| compound | space group | system | functional | remark | result |
|---|---|---|---|---|---|
| monoclinic Cu₂WO₅ | C2/m | at 300 K | r2SCAN | - | median free path (heat carriers) 9.0 nm; median speed (heat carriers) 2.2 km/s; median lifetime (heat carriers) 3.5 ps |
| alpha-Sr3(PO4)2 | R-3m | Li on Sr's site, site 6c at 0 0 0.21 | r²SCAN with HSE06 band edges | further charges may be stable | zero phonon line (electron capture at charge 0) 6.06 eV; relaxation energy (electron capture at charge 0) 1.79 eV; mean phonon energy (electron capture at charge 0) 68 meV; lower bound on the Huang Rhys factor (electron capture at charge 0) 26.3; classical barrier to nonradiative capture (electron capture at charge 0) 2.55 eV; emission peak if radiative (electron capture at charge 0) 4.27 eV |
| La2MnVO6 | P21/c | - | r²SCAN+U | - | rms displacement along one axis at 0 K (La) 0.035 Å; rms displacement along one axis at 0 K (Mn) 0.041 Å; rms displacement along one axis at 0 K (V) 0.038 Å; rms displacement along one axis at 0 K (O) 0.060 Å |
| cubic K₃BiTe₃ | P2₁3 | - | r²SCAN+rVV10 | - | highest phonon frequency 155 cm-1; highest longitudinal phonon frequency at gamma 155 cm-1; mean phonon frequency 90 cm-1; Debye temperature of the mean phonon frequency 172 K; widest phonon gap 14 cm-1; zero point energy 16.7 meV/atom |
| trigonal In₂Se₃ (indium sesquiselenide) | P3̄m1 | - | HSE06 + spin-orbit coupling | - | undoped carriers of each sign (600 K) 4.6e+17 per cm³; undoped carriers of each sign (900 K) 5.7e+18 per cm³ |
| tetragonal CoNi₂InC | P4/mmm | - | r2SCAN | - | log moment slope with log volume 1.91; hydrostatic bulk modulus 201 GPa |
| rhombohedral MnSc₃Hf₃N₈ | R3̄m | - | r2SCAN | - | quadrupole coupling size (Sc) 6.20 MHz; highest NQR line (Sc) 1.28 MHz; field gradient Vzz (Hf) -9.69 ×10²¹ V/m²; field gradient's asymmetry (Hf) 0.32; quadrupole coupling size (Hf) 790 MHz; highest NQR line (Hf) 168 MHz |
| junction between AlP and AlGaP (Al content 68.75%) (substrate: GaP(001)) | - | - | HSE06 + spin-orbit coupling | - | electron barrier from the first layer into the second 0.182 eV; hole barrier from the first layer into the second -0.184 eV; theoretical first layer's gap 2.204 eV; theoretical second layer's gap 2.203 eV |